Computed values

When SrSnO3 (Pnma) is measured, the band gap is 4.0 eV (approximate value). When cubic strontium stannate (space group Pm$\bar{3}$m) is calculated with HSE06@PBE, the calculated band gap is 2.67 eV. When Rb2ZrO3 (space group Cmcm) is calculated with DFT-HSE06, the calculated band gap is 5.20 eV.